DFT results

Compound & Symmetry & Method & Result \\
\hline
NiRhCu6 & Amm2 & r²SCAN & closest Cu–Cu contact distance 2.52 Å; nearest-neighbour Ni–Rh distance 2.52 Å; nearest-neighbour Rh–Cu distance 2.52 Å \\
HgGeF5 & P-1 & r2SCAN+rVV10 & nearest-neighbour Ge–F distance 1.75 Å; nearest-neighbour Hg–F distance 2.25 Å \\
Ca2PtZn & P4/mmm & r²SCAN & nearest-neighbour Ca–Pt distance 3.01 Å; nearest-neighbour Ca–Zn distance 3.14 Å \\
Mg2Al3B10 & P6/mmm & r²SCAN & closest B–B contact distance 1.74 Å; nearest-neighbour Al–B distance 2.32 Å; nearest-neighbour Mg–B distance 2.49 Å \\
Cs2SnI6 & Fm-3m & r2SCAN+rVV10 & nearest-neighbour Sn–I distance 2.87 Å; nearest-neighbour Cs–I distance 4.11 Å \\
Mg3Ni20B6 & Fm-3m & r²SCAN & nearest-neighbour Ni–B distance 2.07 Å; nearest-neighbour Mg–Ni distance 2.45 Å \\
3R-MoSeS & - & r2SCAN+rVV10 & nearest-neighbour Mo–S distance 2.41 Å; nearest-neighbour Mo–Se distance 2.52 Å \\
C12H14ClNO2S & P-1 & r2SCAN+rVV10 & nearest-neighbour C–H distance 1.08 Å; nearest-neighbour C–O distance 1.23 Å; nearest-neighbour C–N distance 1.30 Å; closest C–C contact distance 1.38 Å; nearest-neighbour C–Cl distance 1.74 Å; nearest-neighbour C–S distance 1.75 Å \\
Ba2InO3Br & P4/nmm & r²SCAN & nearest-neighbour In–O distance 2.09 Å; nearest-neighbour Ba–O distance 2.54 Å; nearest-neighbour Ba–Br distance 3.29 Å \\
TaV14W & Cmmm & r²SCAN & closest V–V contact distance 2.53 Å; nearest-neighbour Ta–V distance 2.62 Å; nearest-neighbour V–W distance 2.62 Å \\
Rb2TlVOF5 & I4mm & r2SCAN+U & nearest-neighbour V–O distance 1.64 Å; nearest-neighbour V–F distance 1.94 Å; nearest-neighbour Tl–F distance 2.55 Å; nearest-neighbour Rb–F distance 3.06 Å \\
ordered Ba3GaI1.5Br0.5 & C2/m & r2SCAN+rVV10 & nearest-neighbour Ba–Ga distance 3.30 Å; nearest-neighbour Ba–Br distance 3.41 Å; nearest-neighbour Ba–I distance 3.59 Å \\